YAgTeSe (Cmm2, #35) by PET-MAD-S 1.6 (machine-learned potential) -> cell volume V 432.3 Å³, number of formula units Z 4
Ca$_{2}$HgO$_{2}$I$_{2}$ (C2/m, #12) by LAK -> volume of the conventional unit cell 360.6 Å³, number of atoms in the cell 14
ordered In$_{0.6}$Al$_{0.4}$As$_{0.4}$Sb$_{0.6}$ (R3m, #160) by PBEsol -> unit cell volume (hexagonal axes) 892.4 Å³, number of atoms in the cell 30
YNiZn$_{4}$ (P$\bar{6}$m2, #187) by r2SCAN -> unit-cell volume (6 atoms) 94.50 Å³
Hf$_{2}$TiMoSi$_{2}$ (P2$_{1}$/m, #11) by PBE -> conventional cell volume (Z = 2) 204.0 Å³, volume per atom 17.00 Å³
Ga$_{4}$Sb$_{3}$As$_{7}$ (R3, #146) by r2SCAN -> volume of the conventional unit cell (hexagonal axes) 1096 Å³, number of formula units Z 3, volume per atom 26.10 Å³
PbSnO3 (R3c) by PBEsol (remark: doubtful) -> unit-cell volume (hexagonal axes) 406.9 Å³, number of formula units Z 6
Rh$_{3}$Te$_{8}$ (R$\bar{3}$, #148) by r2SCAN+rVV10 -> unit cell volume (hexagonal axes, Z = 3) 808.8 Å³
AlB$_{2}$P$_{3}$ (P$\bar{6}$m2, #187) by PBE+D3(BJ) -> cell volume 184.4 Å³, number of atoms in the cell 12
LaY (P3m1, #156) by SevenNet-0 (machine-learned potential) -> unit cell volume 139.5 Å³, number of formula units Z 2, volume per atom 34.88 Å³
Cu5Ge (R32) by PET-OMat-S (machine-learned potential) -> unit cell volume (hexagonal axes, Z = 3) 223.1 Å³
Na$_{2}$Ba$_{2}$OTe$_{2}$ (I4/mmm, #139) by HSE06 -> cell volume 458.6 Å³, number of formula units Z 2
InTa$_{2}$WSe$_{6}$ (P$\bar{6}$, #174) by r2SCAN -> unit cell volume (10 atoms) 252.6 Å³
Ti$_{6}$IrSb (Pm$\bar{3}$, #200) by PET-OMat-S (machine-learned potential) -> volume of the conventional unit cell 133.6 Å³, number of formula units Z 1, volume per atom 16.70 Å³
Ti2ZrS4Se2 (P3m1) by LDA -> conventional cell volume (9 atoms) 173.9 Å³
Cs2CrSe2 (Ibam) by r2SCAN+rVV10 -> unit cell volume (Z = 4) 709.2 Å³, volume per atom 35.46 Å³
ZnScGaZrN$_{4}$ (P3m1, #156) by r2SCAN -> conventional cell volume (Z = 1) 94.56 Å³
TaN (P6$_{3}$/mmc, #194) by PBEsol -> volume of the unit cell (Z = 2) 41.75 Å³, volume per atom 10.44 Å³
In$_{2}$BiTe (R$\bar{3}$m, #166) by r2SCAN -> conventional cell volume (hexagonal axes) 364.4 Å³, number of atoms in the cell 12
BiCuF$_{6}$ (R$\bar{3}$, #148) by r2SCAN -> conventional cell volume (hexagonal axes, Z = 3) 344.4 Å³
wurtzite ZnO (P6$_{3}$mc, #186) by LDA -> volume of the unit cell 45.89 Å³, number of formula units Z 2, volume per atom 11.47 Å³
Pb$_{7}$SnTe$_{8}$ (Fm$\bar{3}$m, #225) by MACE-MPA-0 (machine-learned potential) -> unit cell volume (Z = 4) 2244 Å³
In4As2NP (Cm) by HSE06 -> volume of the conventional unit cell (Z = 2) 384.7 Å³
TiW$_{2}$Cr (F$\bar{4}$3m, #216) by r2SCAN -> volume of the conventional unit cell 240.0 Å³, number of atoms in the cell 16